Q: What does r2SCAN give for Ca3Pd9B2Bi in No. 164?
A: The unit-cell volume is 273.6 Å³ and the number of atoms in the cell is 15.

Q: What does r2SCAN give for MgHfO3 in No. 99?
A: The unit-cell volume is 68.51 Å³ and the number of atoms in the cell is 5.

Q: What does r2SCAN give for BaSrNi2P2 in No. 164?
A: The unit-cell volume is 125.5 Å³ and the number of formula units Z is 1.

Q: What does r2SCAN give for SiO(SO4) in No. 19?
A: The unit-cell volume is 300.2 Å³ and the number of atoms in the cell is 28.

Task: estimate the r²SCAN+U+rVV10 result for MnTi2Cl6 in No. 12.
Answer: unit-cell volume (18 atoms) 412.9 Å³ and volume per atom 22.94 Å³

Task: estimate the SevenNet-0 (machine-learned potential) result for NaMgAs in No. 129.
Answer: unit-cell volume (Z = 2) 140.5 Å³

Q: What does r2SCAN give for TiMoNi2Al4 in No. 25?
A: The unit-cell volume (Z = 1) is 110.4 Å³.

Q: What does GFN1-xTB (tight binding) give for wurtzite InAs in P63mc?
A: The unit-cell volume (4 atoms) is 112.4 Å³.

Task: estimate the PET-OMat-S (machine-learned potential) result for PbMgSeTe in Pmn21.
Answer: unit-cell volume (Z = 2) 255.6 Å³ and volume per atom 31.95 Å³

Task: estimate the r²SCAN+U result for Mg2Ni3O8 in No. 12.
Answer: unit-cell volume (26 atoms) 250.4 Å³

Q: What does r²SCAN+U give for Lu2NiGeO6 in R-3?
A: The unit-cell volume (hexagonal axes) is 325.2 Å³ and the number of atoms in the cell is 30.

Q: What does PBE give for Li2Fe3B in No. 212?
A: The unit-cell volume is 263.3 Å³ and the number of formula units Z is 4.

Q: What does PET-OMAD-S (machine-learned potential) give for ZnTlAlSeTe3 in No. 1?
A: The unit-cell volume (Z = 1) is 210.2 Å³ and the volume per atom is 30.03 Å³.

Q: What does r²SCANh give for Lu2Sn2O7 in Fd-3m?
A: The unit-cell volume (Z = 8) is 1086 Å³ and the volume per atom is 12.34 Å³.

Q: What does r2SCAN give for Pd2PtH2 in No. 36?
A: The unit-cell volume (20 atoms) is 211.2 Å³ and the volume per atom is 10.56 Å³.

Task: estimate the PET-MAD-S 1.6 (machine-learned potential) result for cubic AlAs.
Answer: unit-cell volume (Z = 4) 183.4 Å³

Q: What does r2SCAN give for CuGeF6 in No. 2?
A: The unit-cell volume (8 atoms) is 93.52 Å³.

Q: What does r2SCAN give for SrPd2ZnAl in No. 119?
A: The unit-cell volume is 199.8 Å³ and the number of atoms in the cell is 10.

Task: estimate the rMS-RPBEl result for Mn2FeSi in P4/mmm.
Answer: unit-cell volume (4 atoms) 45.76 Å³ and volume per atom 11.44 Å³

Q: What does PET-OMAD-S (machine-learned potential) give for InAlPSb in Cm?
A: The unit-cell volume (16 atoms) is 428.9 Å³.

Q: What does r2SCAN give for Na3AuS2 in Ibam?
A: The unit-cell volume is 547.9 Å³ and the number of formula units Z is 4.

Task: estimate the OFR2 result for Au4SnSb in C2/m.
Answer: unit-cell volume (Z = 2) 248.6 Å³

Task: estimate the PBEsol result for Pt3AuSb8 in No. 148.
Answer: unit-cell volume (hexagonal axes, Z = 3) 829.7 Å³

Task: estimate the r2SCAN result for CsO3 in No. 14.
Answer: unit-cell volume 327.0 Å³ and number of formula units Z 4

Task: estimate the MACE-MPA-0 (machine-learned potential) result for HfCu in No. 187.
Answer: unit-cell volume 35.81 Å³ and number of atoms in the cell 2

Q: What does r²SCAN+D4 give for Hg4O2BrF in No. 5?
A: The unit-cell volume (32 atoms) is 642.9 Å³.

Task: estimate the HSE06 result for Cu2ZnSiTe2S2 in No. 42.
Answer: unit-cell volume 717.1 Å³ and number of formula units Z 4

Task: estimate the rev-vdW-DF2 result for PtSe2 in P21/c.
Answer: unit-cell volume 133.0 Å³, number of formula units Z 2 and volume per atom 22.16 Å³

Task: estimate the SevenNet-0+D3(BJ) (machine-learned potential) result for SnSiO4 in No. 3.
Answer: unit-cell volume 258.5 Å³ and number of formula units Z 3

Task: estimate the SevenNet-l3i5 (machine-learned potential) result for SnGeO4 in No. 5.
Answer: unit-cell volume 472.1 Å³ and number of formula units Z 4

Task: estimate the r2SCAN result for matlockite-type BaFI in P4/nmm.
Answer: unit-cell volume 176.2 Å³, number of formula units Z 2 and volume per atom 29.36 Å³

Q: What does r2SCAN give for ZnAl4As4Se in No. 160?
A: The unit-cell volume (hexagonal axes) is 685.8 Å³ and the number of formula units Z is 3.